DFT-r2SCAN predicts that rhombohedral V$_2$SrBa$_2$O$_8$ (R3m, #160) has a K/μ of 2.60, a longitudinal speed of sound of 5.01 km/s, a S-wave velocity V$_S$ of 2.52 km/s, a Debye sound velocity v$_D$ of 2.83 km/s, a Debye temperature (Θ$_D$) of 340 K and a minimum lattice thermal conductivity of 0.91 W/(m·K).
DFT-r2SCAN predicts that trigonal AlMgLiF$_6$ (P321, #150) (remark: signs depend on the cell's orientation) has an ionic contribution to the Pockels coefficient r$_{41}$ of -0.08 pm/V and an ionic contribution to the Pockels coefficient r$_{11}$ of 0.02 pm/V.